DFT results

When tetragonal AsCoLi [P4/nmm] is calculated with r²SCAN, the rms displacement at 298 K (Li, c) is 0.118 Å, the rms displacement at 298 K (Li, perpendicular to c) is 0.132 Å, the rms displacement at 298 K (Co, c) is 0.090 Å, the rms displacement at 298 K (Co, perpendicular to c) is 0.076 Å, the rms displacement at 298 K (As, c) is 0.089 Å and the rms displacement at 298 K (As, perpendicular to c) is 0.078 Å. When orthorhombic Eu₂O₅Ti is calculated with r²SCAN, the rms displacement at 298 K (O, a) is 0.086 Å, the rms displacement at 298 K (O, b) is 0.076 Å and the rms displacement at 298 K (O, c) is 0.092 Å. When tetragonal Cu₆P₂Sr [P4/mmm] is calculated with r²SCAN, the rms displacement at 298 K (Sr, c) is 0.106 Å, the rms displacement at 298 K (Sr, perpendicular to c) is 0.101 Å, the rms displacement at 298 K (Cu, c) is 0.112 Å, the rms displacement at 298 K (Cu, perpendicular to c) is 0.117 Å, the rms displacement at 298 K (P, c) is 0.112 Å and the rms displacement at 298 K (P, perpendicular to c) is 0.092 Å. When CaZr2TeO8 [Cmmm] is calculated with r²SCAN, the rms displacement at 298 K (Ca, a) is 0.103 Å, the rms displacement at 298 K (Ca, b) is 0.069 Å, the rms displacement at 298 K (Ca, c) is 0.062 Å, the rms displacement at 298 K (Zr, a) is 0.057 Å, the rms displacement at 298 K (Zr, b) is 0.078 Å and the rms displacement at 298 K (Zr, c) is 0.055 Å. We ran r²SCAN on tetragonal Cu₂MgS₄Si [I4̄2m] and found that its rms displacement at 298 K (Cu, c) is 0.124 Å, its rms displacement at 298 K (Cu, perpendicular to c) is 0.121 Å, its rms displacement at 298 K (Mg, c) is 0.127 Å, its rms displacement at 298 K (Mg, perpendicular to c) is 0.105 Å, its rms displacement at 298 K (Si, c) is 0.082 Å and its rms displacement at 298 K (Si, perpendicular to c) is 0.084 Å. When double perovskite DyO₆RuSr₂ is calculated with r²SCAN, the rms displacement at 298 K (Sr, a) is 0.087 Å, the rms displacement at 298 K (Sr, b) is 0.090 Å, the rms displacement at 298 K (Sr, c) is 0.088 Å, the rms displacement at 298 K (Dy, a) is 0.062 Å, the rms displacement at 298 K (Dy, b) is 0.061 Å and the rms displacement at 298 K (Dy, c) is 0.063 Å. When monoclinic Cl₆Pb₂Pd [P2₁/c] is calculated with r2SCAN+rVV10, the rms displacement at 298 K (Pb, a) is 0.140 Å, the rms displacement at 298 K (Pb, b) is 0.151 Å, the rms displacement at 298 K (Pb, c) is 0.145 Å, the rms displacement at 298 K (Pd, a) is 0.120 Å, the rms displacement at 298 K (Pd, b) is 0.118 Å and the rms displacement at 298 K (Pd, c) is 0.114 Å. We ran r²SCAN on orthorhombic Mg₂OSe [Pmmn] and found that its rms displacement at 298 K (Se, a) is 0.078 Å, its rms displacement at 298 K (Se, b) is 0.080 Å and its rms displacement at 298 K (Se, c) is 0.083 Å. We ran r2SCAN+rVV10 on hexagonal Ca₃S₇Sn₂ [P6₃] and found that its rms displacement at 298 K (Ca, c) is 0.112 Å, its rms displacement at 298 K (Ca, perpendicular to c) is 0.115 Å, its rms displacement at 298 K (Sn, c) is 0.087 Å, its rms displacement at 298 K (Sn, perpendicular to c) is 0.112 Å, its rms displacement at 298 K (S, c) is 0.106 Å and its rms displacement at 298 K (S, perpendicular to c) is 0.115 Å. When rhombohedral FeC₄O₄·2H₂O [R3̄] is calculated with r2SCAN+U+rVV10, the rms displacement at 298 K (Fe, c) is 0.104 Å, the rms displacement at 298 K (Fe, perpendicular to c) is 0.105 Å, the rms displacement at 298 K (H, c) is 0.174 Å, the rms displacement at 298 K (H, perpendicular to c) is 0.187 Å, the rms displacement at 298 K (C, c) is 0.131 Å and the rms displacement at 298 K (C, perpendicular to c) is 0.139 Å. When orthorhombic B₂C₃Th₂ [Pnnm] is calculated with r²SCAN, the rms displacement at 298 K (C, a) is 0.073 Å, the rms displacement at 298 K (C, b) is 0.064 Å and the rms displacement at 298 K (C, c) is 0.084 Å. We ran r²SCAN on trigonal Cu₂GeS₄Sr [P3₂21] and found that its rms displacement at 298 K (Sr, c) is 0.104 Å, its rms displacement at 298 K (Sr, perpendicular to c) is 0.111 Å, its rms displacement at 298 K (Cu, c) is 0.125 Å, its rms displacement at 298 K (Cu, perpendicular to c) is 0.118 Å, its rms displacement at 298 K (Ge, c) is 0.084 Å and its rms displacement at 298 K (Ge, perpendicular to c) is 0.085 Å. When monoclinic AgF₆MgNi [C2/c] is calculated with r2SCAN+U, the rms displacement at 298 K (Ni, a) is 0.082 Å, the rms displacement at 298 K (Ni, b) is 0.086 Å, the rms displacement at 298 K (Ni, c) is 0.099 Å, the rms displacement at 298 K (F, a) is 0.108 Å, the rms displacement at 298 K (F, b) is 0.110 Å and the rms displacement at 298 K (F, c) is 0.119 Å. We ran r2SCAN+rVV10 on tetragonal In₂Se₃ [I4₁md] and found that its rms displacement at 298 K (In, c) is 0.156 Å, its rms displacement at 298 K (In, perpendicular to c) is 0.157 Å, its rms displacement at 298 K (Se, c) is 0.155 Å and its rms displacement at 298 K (Se, perpendicular to c) is 0.190 Å. We ran r²SCAN on tetragonal NV [I4₁md] and found that its rms displacement at 298 K (V, c) is 0.041 Å, its rms displacement at 298 K (V, perpendicular to c) is 0.040 Å, its rms displacement at 298 K (N, c) is 0.054 Å and its rms displacement at 298 K (N, perpendicular to c) is 0.052 Å. When double perovskite MnNiO₆Sc₂ is calculated with r2SCAN+U, the rms displacement at 298 K (Sc, a) is 0.068 Å, the rms displacement at 298 K (Sc, b) is 0.060 Å, the rms displacement at 298 K (Sc, c) is 0.078 Å, the rms displacement at 298 K (O, a) is 0.073 Å, the rms displacement at 298 K (O, b) is 0.070 Å and the rms displacement at 298 K (O, c) is 0.080 Å. We ran r²SCAN on Sm(HCO2)3 [R3m] and found that its rms displacement at 298 K (Sm, c) is 0.071 Å, its rms displacement at 298 K (Sm, perpendicular to c) is 0.075 Å, its rms displacement at 298 K (H, c) is 0.117 Å, its rms displacement at 298 K (H, perpendicular to c) is 0.235 Å, its rms displacement at 298 K (C, c) is 0.087 Å and its rms displacement at 298 K (C, perpendicular to c) is 0.112 Å. We ran r²SCAN on monoclinic EuO₄Ta [P2/c] and found that its rms displacement at 298 K (Eu, a) is 0.061 Å, its rms displacement at 298 K (Eu, b) is 0.065 Å, its rms displacement at 298 K (Eu, c) is 0.062 Å, its rms displacement at 298 K (Ta, a) is 0.057 Å, its rms displacement at 298 K (Ta, b) is 0.060 Å and its rms displacement at 298 K (Ta, c) is 0.053 Å. We ran r²SCAN on monoclinic Ba₂F₁₀Mg₃ [C2/m] and found that its rms displacement at 298 K (Ba, a) is 0.089 Å, its rms displacement at 298 K (Ba, b) is 0.095 Å, its rms displacement at 298 K (Ba, c) is 0.091 Å, its rms displacement at 298 K (Mg, a) is 0.080 Å, its rms displacement at 298 K (Mg, b) is 0.079 Å and its rms displacement at 298 K (Mg, c) is 0.088 Å. We ran r2SCAN+U on rhombohedral Ga₂MgMnO₆ [R3] and found that its rms displacement at 298 K (Mg, c) is 0.071 Å, its rms displacement at 298 K (Mg, perpendicular to c) is 0.066 Å, its rms displacement at 298 K (Mn, c) is 0.053 Å, its rms displacement at 298 K (Mn, perpendicular to c) is 0.051 Å, its rms displacement at 298 K (Ga, c) is 0.063 Å and its rms displacement at 298 K (Ga, perpendicular to c) is 0.058 Å. When orthorhombic CsHfNaO₃ [Cmcm] is calculated with r²SCAN, the rms displacement at 298 K (Hf, a) is 0.085 Å, the rms displacement at 298 K (Hf, b) is 0.084 Å, the rms displacement at 298 K (Hf, c) is 0.070 Å, the rms displacement at 298 K (O, a) is 0.103 Å, the rms displacement at 298 K (O, b) is 0.120 Å and the rms displacement at 298 K (O, c) is 0.098 Å. We ran r²SCAN on α-Ba₂F₈Zr and found that its rms displacement at 298 K (F, a) is 0.132 Å, its rms displacement at 298 K (F, b) is 0.120 Å and its rms displacement at 298 K (F, c) is 0.107 Å. When monoclinic O₃SiSn [P2/c] is calculated with r²SCAN, the rms displacement at 298 K (Sn, a) is 0.106 Å, the rms displacement at 298 K (Sn, b) is 0.108 Å, the rms displacement at 298 K (Sn, c) is 0.100 Å, the rms displacement at 298 K (Si, a) is 0.082 Å, the rms displacement at 298 K (Si, b) is 0.076 Å and the rms displacement at 298 K (Si, c) is 0.081 Å. When rhombohedral Ba₆Nb₄O₁₈Sn [R3̄m] is calculated with r²SCAN, the rms displacement at 298 K (Ba, c) is 0.082 Å, the rms displacement at 298 K (Ba, perpendicular to c) is 0.081 Å, the rms displacement at 298 K (Sn, c) is 0.056 Å, the rms displacement at 298 K (Sn, perpendicular to c) is 0.052 Å, the rms displacement at 298 K (Nb, c) is 0.060 Å and the rms displacement at 298 K (Nb, perpendicular to c) is 0.062 Å.